DFT results

| Crystal | Symmetry | System | Functional | Result |
|---|---|---|---|---|
| LuHfHO₃ | R3m | - | HSE | calculated lowest direct bandgap 5.43 eV |
| half-Heusler ZrRhSb | - | - | HSE | calculated lowest direct bandgap 2.49 eV |
| thallium bismuth sulfide | P4/nmm | - | r²SCAN+rVV10 | theoretical density 7.39 g/cm³; cohesive energy (E_coh) 3.20 eV atom⁻¹ |
| CaYCuAs₂ | R3m | element: As | r²SCAN, initial state alone | mean initial-state As 3d5/2 core-level binding energy 40.00 eV; maximum As 3d5/2 BE difference between sites (initial-state estimate) 1.57 eV |
| LuCuTe₂ | P2/m | - | r²SCAN | theoretical density 7.54 g/cm³; formation energy ΔEcp relative to the most competing phases 35 meV atom⁻¹; cohesive energy (E_coh) 4.16 eV atom⁻¹ |
| NaNS₃ | R-3c | - | GGA-PBEsol | min. optical phonon freq. at Γ (imag. as negative) -52.00 cm-1 |
| Na3NbS4 | I-43m | - | an independent-particle absorption spectrum (r²SCAN, shifted to HSE06's gap) | birefringence at a wavelength of 589 nm 0.000; n(589 nm) 2.49; calculated energy of the absorption threshold above the fundamental gap 0.00 eV |
| Li₂ZnS₂ | P3m1 | - | r²SCAN+rVV10 | theoretical density 2.93 g/cm³; cohesive energy (E_coh) 3.47 eV atom⁻¹ |